DFT results

Formula & Symmetry & Theory & Remark & Magnetic moment [μB per formula unit] \\
\hline
hexagonal tungsten bronze-type AlF$_3$ & - & DFT-r2SCAN & - & 0.00 \\
Mn$_2$Co$_2$Al$_7$ & C2/m & DFT-r2SCAN & - & 0.00 \\
SrCrSiO$_4$ & C2/c & r2SCAN+U & - & 0.00 \\
Fe$_5$CoPd$_2$Ni$_2$ & P4/mmm & DFT (LDA) & another spin order may be lower & 16.69 \\
TlAgNpS3 & Cmcm & DFT-r2SCAN & - & 0.00 \\
LiHf$_2$H$_6$ & Immm & DFT-r2SCAN & - & 0.00 \\
CsNaCuSe$_3$ & P$\bar{6}$2m & DFT-r2SCAN & - & 0.00 \\
Ca$_9$Sn$_3$O$_2$ & P$\bar{3}$m1 & DFT-r2SCAN & - & 0.00 \\